DFT results

rVV10 run on Hf2SnS6 [P-3m1], at 0.5 GPa finished: lowest ω_opt(Γ) (< 0 if imaginary) = 21.52 cm^-1
r²SCAN run on CuPd₆Se₂ [Fmmm, no. 69] finished: absorptive part of the interband relative permittivity at 3 eV = 11, absorptive part of the interband relative permittivity at 5 eV = 5.9